First-principles data

When BaSnNb₂O₈ [C2/m] is calculated with HSE06 hybrid DFT, the calculated least direct gap is 6.03 eV, the calculated band gap with spin-orbit coupling is 5.81 eV and the calculated least direct gap with spin-orbit coupling is 6.03 eV.

When Ir5Ga2Si [Pbam] is calculated with r2SCAN meta-GGA, the electrons per atom (filled shells, Ir 5d) is 8.0, the band centre from the Fermi level (filled shells, Ir 5d) is -3.38 eV, the electrons per atom (filled shells, Ga 4s) is 1.1, the band centre from the Fermi level (filled shells, Ga 4s) is -8.30 eV, the electrons per atom (filled shells, Ga 4p) is 2.2 and the band centre from the Fermi level (filled shells, Ga 4p) is -5.12 eV.

When Ir2P [Fm-3m] is calculated with r2SCAN meta-GGA, the density is 16.16 g/cm³, the energy above competing phases is -61 meV/atom, the cohesive energy is 6.35 eV/atom and the states at Fermi level is 0.25 per eV per atom. As measured, it has a density of 16.163 g/cm³ (x-ray).

We ran r2SCAN+U on PuZrF₇ [P2₁] and found that its energy of formation is -4.09 eV per atom.

We ran r2SCAN meta-GGA on KAsF₆ [R-3m] (remark: has imaginary modes) and found that its electronic permittivity is 1.95, its refractive index is 1.40, its birefringence is 0.013, its reflectance below the gap is 0.027, its electronic polarisability is 6.44 Å³ per formula unit and its highest polar longitudinal frequency is 734 cm-1.

When AgZnPO4 [I-4] is calculated with r2SCAN meta-GGA, the hole mass (in the ab plane) is 5.3 m_e and the hole mass (along c) is 5.7 m_e.

When amorphous Fe63B14Co13Ta10 is calculated with r2SCAN meta-GGA (remark: a learned potential made the glass), the density is 9.09 g/cm³.

When ZrRh₂Au [P4/mmm] is calculated with r2SCAN meta-GGA, the energy of formation is -0.72 eV per atom.